First-principles data

At the r²SCAN with HSE06 band edges level, an aluminum dopant on a zirconium site (Al_Zr) in N2SeZr2 [P6_3/mmc] (in the growth limit that most favours this defect) shows a formation energy with Fermi level in mid gap of 2.19 eV.
At the r²SCAN with HSE06 band edges level, a carbon dopant on a phosphorus site (C_P) in AsBe2P3Si2 [C2] (2b (0 0.23 0.5), allowed μ_i giving the lowest defect E_form) shows a formation energy with Fermi level in mid gap of 1.55 eV.
At the r²SCAN+rVV10 with HSE06 band edges level, hydrogen in an interstitial position (H_i) in BeK4P2 [R-3m] (in the growth limit that most favours this defect) (remark: further charges may be stable) shows a formation energy with Fermi level in mid gap of 1.04 eV.
At the r²SCAN with HSE06 band edges level, a fluorine dopant on a sulfur site (F_S) in GaLaOS2 [Pbcm] (Wyckoff 4d, x = 0.34, y = 0.51, z = 0.25, most favourable chemical potentials for this defect) shows a formation energy with Fermi level in mid gap of 0.86 eV.
At the r²SCAN+rVV10 with HSE06 band edges level, a thulium dopant on an indium site (Tm_In) in CuInTe2 [I-42d] (in the growth limit that most favours this defect) shows a formation energy with Fermi level in mid gap of 1.18 eV.
According to r²SCAN with HSE06 band edges, a vanadium dopant on a titanium site in PX-phase O3PbTi (in the growth limit that most favours this defect) has a formation energy with Fermi level in mid gap of 0.00 eV.
According to r²SCAN with HSE06 band edges, a lanthanum dopant on a calcium site (La_Ca) in AgCaP [P-62m] (in the growth limit that most favours this defect) has a formation energy with Fermi level in mid gap of 0.79 eV.
According to r²SCAN with HSE06 band edges, La on Al's site in YAG (Y3Al5O12) [Ia-3d] (site 16a at 0 0 0, in the growth that favours it most) (remark: further charges may be stable) has a formation energy with Fermi level in mid gap of 3.08 eV.